B2 CuZr by r²SCAN → unit cell volume 34.72 Å³, number of atoms in the cell 2
orthorhombic BiCa2CdSb (No. 36) by GGA-PBEsol → unit-cell volume 584.0 Å³, number of formula units Z 4
Sc3SbSe6 (C2/m) by r2SCAN+rVV10 → volume of the unit cell 508.2 Å³, number of atoms in the cell 20
Al2CO (I-42d) by GGA-PBEsol → volume of the unit cell (16 atoms) 179.6 Å³, volume per atom 11.22 Å³
rock-salt ScAs (Fm-3m) by GGA-PBE → cell volume 165.4 Å³, number of formula units Z 4
rhombohedral C3NTi3W (No. 160) by PET-OMat-S (machine-learned potential) → volume of the unit cell (hexagonal axes, 24 atoms) 243.0 Å³, volume per atom 10.12 Å³
tetragonal AuCsO (No. 139) by CAM-B3LYP → cell volume V (24 atoms) 676.8 Å³
tetragonal CuLaN2Sr (No. 99) by r²SCAN → unit cell volume (10 atoms) 179.2 Å³, volume per atom 17.92 Å³
orthorhombic Hf4TiW (No. 38) by r²SCAN → unit cell volume 244.6 Å³, number of formula units Z 2
rhombohedral Cu15Ga2Sr2 (No. 166) by r²SCAN → unit cell volume (hexagonal axes, 57 atoms) 821.9 Å³
A15 vanadium-gallium by PET-OMat-S (machine-learned potential) → unit cell volume 109.7 Å³, number of formula units Z 2
trigonal BrCaO6Rh (No. 149) by r²SCAN → cell volume V (Z = 1) 111.5 Å³, volume per atom 12.39 Å³
sulvanite-type Cu3NbTe4 by r²SCAN → cell volume 215.8 Å³, number of formula units Z 1
monoclinic GeMoSi (No. 15) by r2SCAN+SOC → unit cell volume 170.8 Å³, number of atoms in the cell 12
orthorhombic AlBr8Ta (No. 63) by r2SCAN+rVV10 → unit cell volume (Z = 4) 1271 Å³
trigonal PdRh2 (No. 164) by r2SCAN+SOC → unit cell volume (Z = 1) 42.35 Å³, volume per atom 14.12 Å³
orthorhombic TiO2 (titanium dioxide) (No. 62) by Buckingham (force field) (remark: doubtful: it relaxed to a cell whose proportions differ from the given one's by over 8%) → unit-cell volume 206.4 Å³, number of atoms in the cell 12
orthorhombic Al3Nb2Zn3 (No. 47) by r²SCAN → cell volume V (8 atoms) 121.4 Å³
monoclinic N4Nb3Ta (No. 5) by MACE-MPA-0 (machine-learned potential) → unit cell volume (16 atoms) 175.6 Å³, volume per atom 10.97 Å³
orthorhombic In2SSe (No. 31) by GGA-PBEsol → conventional cell volume 195.2 Å³, number of formula units Z 2, volume per atom 24.41 Å³
rhombohedral As4GaIn3 (No. 160) by DFT-LDA → volume of the unit cell (hexagonal axes) 627.5 Å³, number of formula units Z 3
orthorhombic BaBr3Rb (No. 62) by r²SCAN → unit-cell volume 776.2 Å³, number of atoms in the cell 20
tetragonal Rh4W (No. 139) by LAK → volume of the unit cell 148.6 Å³, number of atoms in the cell 10
rhombohedral Br8CdCs3Rb3 (No. 166) by r2SCAN+rVV10 → cell volume (hexagonal axes, Z = 3) 1985 Å³, volume per atom 44.11 Å³